Calculated properties

- Ca3Pd4Ge4 (space group No. 71): a learned potential, harmonic, at constant volume, without any electrons' part, on a structure that the potential relaxed and DFT didn't harmonic heat capacity at 298 K by a learned potential 261 J/(mol K)
- LaAg8In4 (space group No. 140), element: La: a learned potential, harmonic, at constant volume, without any electrons' part, on a structure that the potential relaxed and DFT didn't harmonic heat capacity at 298 K by a learned potential 316 J/(mol K)
- HfGeS3 (space group Pnma): a learned potential, harmonic, at constant volume, without any electrons' part, on a structure that the potential relaxed and DFT didn't harmonic heat capacity at 298 K by a learned potential 113.5 J/(mol K)
- Li2Sr2Ca2Ge2Te4Se3 (space group No. 166): a learned potential, harmonic, at constant volume, on a structure that the potential relaxed and DFT didn't harmonic heat capacity at 298 K by a learned potential 357 J/(mol K)
- YMo2N3 (space group No. 147): PET-MAD, harmonic, at constant volume, on a structure that the potential relaxed and DFT didn't harmonic heat capacity at 298 K by a learned potential 111.6 J/(mol K)
- GeTaO4 (space group Fmm2): PET-MAD, harmonic, at constant volume, on a structure that the potential relaxed and DFT didn't harmonic heat capacity at 298 K by a learned potential 111.6 J/(mol K)
- DySnO3Cl (space group No. 12): a learned potential, harmonic, at constant volume, without any electrons' part, on a structure that the potential relaxed and DFT didn't harmonic heat capacity at 298 K by a learned potential 120.0 J/(mol K)
- ScMg2Si2 (space group P21/c): PET-MAD, harmonic, at constant volume, on a structure that the potential relaxed and DFT didn't harmonic heat capacity at 298 K by a learned potential 110.5 J/(mol K)
- BaRu2O5 (space group R3m): PET-OMat, harmonic, at constant volume, on a structure that the potential relaxed and DFT didn't harmonic heat capacity at 298 K by a learned potential 160.0 J/(mol K)
- Cu2RhO2F (space group No. 11): PET-MAD, harmonic, at constant volume, on a structure that the potential relaxed and DFT didn't harmonic heat capacity at 298 K by a learned potential 117.6 J/(mol K)
- CrNbO4 (space group No. 109): a learned potential, harmonic, at constant volume, on a structure that the potential relaxed and DFT didn't harmonic heat capacity at 298 K by a learned potential 108.6 J/(mol K)
- NbAl2C3 (space group No. 166): PET-MAD, harmonic, at constant volume, on a structure that the potential relaxed and DFT didn't harmonic heat capacity at 298 K by a learned potential 100.8 J/(mol K)
- ordered CuTe0.2S0.8 (space group No. 164): PET-MAD, harmonic, at constant volume, on a structure that the potential relaxed and DFT didn't harmonic heat capacity at 298 K by a learned potential 46.0 J/(mol K)
- Nb5Si2 (space group No. 11): PET-MAD, harmonic, at constant volume, on a structure that the potential relaxed and DFT didn't harmonic heat capacity at 298 K by a learned potential 156.1 J/(mol K)
- Nb7Ge (space group No. 210): PET-MAD, harmonic, at constant volume, on a structure that the potential relaxed and DFT didn't harmonic heat capacity at 298 K by a learned potential 191.2 J/(mol K)
- ErH2(BH4) (space group Pban): PET-OMat, harmonic, at constant volume, on a structure that the potential relaxed and DFT didn't harmonic heat capacity at 298 K by a learned potential 80.8 J/(mol K)